Ti6Co16Si7 in Fm-3m; r2SCAN; unit cell volume 1360 Å³; number of formula units Z 4
ScMg in C2/m; PBEsol; unit cell volume (Z = 4) 184.4 Å³
GeSi3O8 in C2; PBEsol; volume of the conventional unit cell 349.0 Å³; number of formula units Z 2
Ag4ScLuO8 in I-4; PBEsol; conventional cell volume (28 atoms) 327.0 Å³; volume per atom 11.68 Å³